{"compound": "B₂PAs", "space_group": "P4̄m2, No. 115", "method": "PBEsol", "unit cell volume (4 atoms) [Å³]": 50.20}